Pt3Zn on top of 3C-SiC (001) by r2SCAN with HSE06 band edges (remark: this method failed its lab check) → electron Schottky barrier 0.72 eV, hole Schottky barrier 1.50 eV
film of cubic TbHg (100) on cubic MgAl2O4 (100) by r2SCAN+rVV10 with HSE06 band edges (remark: this method failed a lab check: a barrier's change between two metals on one substrate; 4f levels left out) → electron Schottky barrier 1.94 eV, hole Schottky barrier 5.33 eV